DFT results

Compound & Space group & System & Theory & Result \\
\hline
Ag2ZnSnS4 & I-4 & electrons & r2SCAN+SOC & thermopower at 300 K for a doping level of 1e+18 cm⁻³ -262 uV/K; thermopower at 300 K for a doping level of 1e+19 cm⁻³ -101 uV/K; thermopower at 300 K for a doping level of 1e+20 cm⁻³ -29 uV/K \\
tetragonal Rb$_{2}$PaI$_{5}$Br & I4mm & - & r2SCAN+rVV10 & volume per atom 44.0 Å³ per atom \\
monoclinic C$_{8}$H$_{18}$S$_{2}$Te & C2/c & - & r2SCAN+rVV10 & volume per atom 10.0 Å³ per atom \\
Ba3IrO6 & P63/mmc & - & r2SCAN & calculated density 6.46 g/cm^3; cohesive energy of the solid 5.19 eV per atom \\
tetragonal Tl$_{2}$TeI$_{2}$Br$_{4}$ & I4/m & - & r2SCAN+rVV10 shifted to the HSE06 gap & calculated E$_{onset}$ − E$_{g}$ 0.33 eV; energy at which direct absorption first reaches 10 per micrometre 2.63 eV; absorption coefficient at 589 nm from direct transitions 0.00 per μm; ideal solar cell efficiency for a 0.5 μm thick absorber with direct absorption only 8.9 % \\
Sc4Ti3O12 & P1 & - & r2SCAN & hull distance 16 meV per atom; cohesive energy of the solid 6.98 eV per atom; calculated density 4.21 g/cm^3 \\
triclinic yttrium copper manganese sulfide (Y$_{4}$Cu$_{6}$MnS$_{10}$) & P$\bar{1}$ & - & r2SCAN & G 40.0 GPa; Young's modulus E 104 GPa; Poisson ratio (ν) 0.31; calculated density 4.93 g/cm^3; hydrostatic bulk modulus 88.6 GPa; A$_{U}$ 0.24 \\
trigonal SiBCP & P3m1 & temperature: 300, grain: 20 & Boltzmann equation in r2SCAN & directionally averaged lattice thermal conductivity κ$_{L}$ at 300 K from the r2SCAN phonon BTE 378.74 W m⁻¹ K⁻¹; 300 K lattice thermal conductivity (LTC) in the lowest-κ direction from r2SCAN Boltzmann transport calculations 312.11 W m⁻¹ K⁻¹; max/min LTC anisotropy at 300 K (DFT-r2SCAN + BTE) 1.32; mean relative phonon linewidth at 300 K (BTE, r2SCAN) 0.15 %; wave-like tunneling fraction of the lattice thermal conductivity at 300 K from the Boltzmann transport equation with r2SCAN 0.02 %; r²SCAN κ$_{l}$,avg at T = 300 K and grain size d = 20 nm 29.8 W m⁻¹ K⁻¹ \\
tetragonal LuOI & P4/nmm & - & r2SCAN+rVV10 & I 5p PDOS per atom integrated over occupied states 5.3; VBM-referenced center of mass of the occupied I 5p partial DOS -1.68 eV \\
MoSeS/SbI$_{3}$ van der Waals heterostructure & - & - & r2SCAN+rVV10 & E$_{bind}$ 12.6 meV/Å^2; vertical distance between the layers 3.56 Å; potential step due to the interface dipole 0.0863 eV \\
Ir2CrGa & I4/mmm & 193Ir Mössbauer spectrum & r2SCAN & Ir isomer shift relative to Ir metal -0.06 mm/s \\
monoclinic ordered Ba$_{0.5}$Ca$_{0.5}$Sb$_{2}$ & Pm & - & r2SCAN+rVV10 & G 20 GPa; Young's modulus E 51 GPa \\
tetragonal ordered Cs$_{0.75}$Rb$_{0.25}$O$_{2}$ & I$\bar{4}$2m & - & r2SCAN & E$_{form}$ -0.90 eV per atom \\
tetragonal barium lanthanum selenide (BaLa$_{5}$Se$_{8}$) & I$\bar{4}$ & - & r2SCAN+rVV10 & density of states at the Fermi level 0.65 per eV per atom \\
monoclinic lanthanum cobalt rhodium oxide (La$_{2}$CoRhO$_{6}$) & C2/m & - & r2SCAN+U & zz component of the La electric-field-gradient tensor in its principal axis system -13.8 ×10²¹ V/m²; lanthanum electric field gradient (EFG) asymmetry parameter 0.95; magnitude of e²qQ/h at the La site 68.9 MHz; highest La NQR frequency 13.3 MHz; zz component of the Co electric-field-gradient tensor in its principal axis system -10.3 ×10²¹ V/m²; cobalt electric field gradient (EFG) asymmetry parameter 0.07 \\
C15 CaRh$_{2}$ & - & - & r2SCAN & E$_{form}$ -0.44 eV per atom \\